## In3K2RbI6 (space group C2/m)
r2SCAN+rVV10 results
unit-cell volume: 1039 Å³
number of atoms in the cell: 24

## Ca4NH5 (space group P-3m1)
r2SCAN+rVV10 results
cell volume: 146.3 Å³
number of atoms in the cell: 10
volume per atom: 14.63 Å³